compound & space group & theory & result \\
\hline
RbBrF2 & R-3m & r2SCAN+D3(BJ) & unit cell volume (hexagonal axes, 12 atoms) 317.7 Å³ \\
VAu4 & I4/mmm & r2SCAN-L & unit-cell volume 170.6 Å³; number of atoms in the cell 10 \\
Ge5Se7 & C2/m & SevenNet-0 (machine-learned potential) & conventional cell volume 617.6 Å³; number of formula units Z 2; volume per atom 25.73 Å³ \\
Ni6In2C & Fm-3m & MS-PBEl & unit cell volume 426.1 Å³; number of formula units Z 4 \\
Pb2SSe & Cm & PET-OMAD-S (machine-learned potential) & volume of the conventional unit cell 658.4 Å³; number of atoms in the cell 24 \\
Sc3HF2Br3I3 & Cm & vdW-DF2 & unit cell volume (24 atoms) 596.3 Å³; volume per atom 24.85 Å³ \\
Rh2PdAl & P4/mmm & HSE & unit-cell volume (4 atoms) 55.11 Å³ \\
BaSrO2 & P4/mmm & PET-OMAD-S (machine-learned potential) & cell volume V 76.11 Å³; number of atoms in the cell 4 \\
Yb3InC & Pm-3m & CHGNet 0.3.0 (machine-learned potential) & conventional cell volume 127.2 Å³; number of atoms in the cell 5 \\
MgGe5As2 & P-4m2 & rev-vdW-DF2 & cell volume (Z = 1) 195.2 Å³; volume per atom 24.40 Å³ \\
CaCu2SnSe4 & I222 & r²SCAN & cell volume 395.4 Å³; number of atoms in the cell 16; volume per atom 24.71 Å³ \\
Ag2InBS4 & I-4 & WC & volume of the unit cell (16 atoms) 314.1 Å³; volume per atom 19.63 Å³ \\
WSi3C4 & P-43m & GGA-PBEsol & unit cell volume (Z = 1) 89.69 Å³ \\
hexagonal pentatitanium trisilicide & - & PET-MAD (a learned potential that was trained on r2SCAN), at its own relaxed structure and not DFT's & unit-cell volume (16 atoms) 246.2 Å³; volume per atom 15.39 Å³ \\
AuGaSe2 & P3m1 & PET-MAD-S 1.6 (machine-learned potential) & unit cell volume (Z = 1) 101.7 Å³ \\
Sc2GeTe4 & C2/m & r2SCAN+rVV10 & unit cell volume 412.6 Å³; number of formula units Z 2 \\
D019 MoCo3 & - & GGA-PBE & unit cell volume (8 atoms) 92.08 Å³ \\
MgBiSbF12 & P1 & r2SCAN+D3(BJ) & cell volume (15 atoms) 198.7 Å³; volume per atom 13.25 Å³ \\
PtCo2Cu2Al5 & C2/m & GGA-PBEsol & unit cell volume (Z = 2) 268.8 Å³ \\
Nb2CN & Pmm2 & DFT-LDA & conventional cell volume 43.94 Å³; number of atoms in the cell 4; volume per atom 10.98 Å³ \\
PbZrO3 & I4/m & GGA-PBE & unit cell volume 720.8 Å³; number of formula units Z 8; volume per atom 18.02 Å³ \\
MgInP & P3m1 & N12 & volume of the unit cell 63.93 Å³; number of formula units Z 1 \\
CoNi3Si8 & Pm-3m & GFN1-xTB (tight binding) & unit cell volume (12 atoms) 174.2 Å³ \\
Y3GaO6 & Cmc21 & PET-MAD-S 1.6+D3(BJ) (machine-learned potential) & unit cell volume 526.2 Å³; number of formula units Z 4; volume per atom 13.15 Å³ \\